Formula; Symmetry; Theory; Result
tetrataenite (NiFe); -; SevenNet-l3i5 (machine-learned potential); "cell volume 22.52 Å³; number of atoms in the cell 2; volume per atom 11.26 Å³"
Ca4ZnHg3As4; P1; DFT-PBEsol; "unit cell volume 290.5 Å³; number of formula units Z 1"
Sc4Co; No. 141; DFT-r2SCAN; "unit-cell volume 442.2 Å³; number of atoms in the cell 20"
ordered ZrGe0.5Sn0.5O4; No. 82; rigid-ion Morse (force field); "cell volume V (24 atoms) 264.5 Å³; volume per atom 11.02 Å³"
BaZn2Al2; P4/nmm; DFT-r2SCAN; cell volume (Z = 2) 224.7 Å³
Pd6Cu2AuZn3; No. 65; DFT-PBEsol; unit-cell volume (Z = 2) 332.5 Å³
LiY7Ni7TiF40; No. 1; DFT-HSE06; volume of the conventional unit cell (Z = 1) 789.0 Å³
ordered Mg0.5Cd0.25Zn0.25S; No. 160; PBEsol+D3(BJ); "volume of the conventional unit cell (hexagonal axes) 518.5 Å³; number of atoms in the cell 24; volume per atom 21.60 Å³"